{"formula": "chalcostibite copper antimony disulphide", "case": "valence-band holes", "xc": "r2SCAN + SOC", "remark": "The undoped crystal's own electrons and holes change the coefficient by 10 μV/K or more up to 10¹⁹ per cm³ at 900 K, and the second set's often at heavier doping and lower temperature too. Those values, of which some even have their sign reversed, hang on the gap, and on giving electrons and holes the same relaxation time. r2SCAN usually makes a gap too narrow", "Seebeck coefficient at 600 K (doping 1e+18 per cm³) [μV/K]": 742, "Seebeck coefficient at 600 K (doping 1e+19 per cm³) [μV/K]": 548, "Seebeck coefficient at 600 K (doping 1e+20 per cm³) [μV/K]": 351, "Seebeck coefficient at 600 K (doping 1e+21 per cm³) [μV/K]": 168}
{"formula": "La7Rh3", "sg": "P63mc", "xc": "DFT (r2SCAN)", "highest mode slope [cm-1/GPa]": 2.7, "highest mode Gruneisen parameter": 0.90, "least Gruneisen parameter of modes from 50 cm-1": -0.4, "bulk modulus [GPa]": 45}
{"formula": "tetraindium triselenide (In₄Se₃)", "sg": "No. 58", "experimental value": "thermal conductivity 1 W/(m K) (polycrystal, 298 K, spark plasma sintered, micron-sized grains)", "xc": "Boltzmann equation in r2SCAN", "share of the lattice thermal conductivity that is tunnelling between modes at 300 K by the Boltzmann equation in r2SCAN [%]": 17.00, "ratio of the lattice thermal conductivity in r2SCAN at 300 K in the best direction to that in the worst": 2.57, "lattice thermal conductivity in r2SCAN at 300 K in the worst direction [W/(m K)]": 0.42, "mean width of the phonons, as a share of their frequency, in r2SCAN at 300 K [%]": 4.0, "mean lattice thermal conductivity at 300 K by the Boltzmann equation in r2SCAN [W/(m K)]": 0.71}
{"formula": "Ni2CuSn4", "sg": "R-3m", "case": "(0001) surface, 8.6 Å film", "xc": "PBEsol+DMFT", "largest lasting moment of a d shell in the paramagnet [μB]": 0.073, "largest instantaneous moment of a d shell [μB]": 0.969, "mass enhancement of the quasiparticles": 1.131}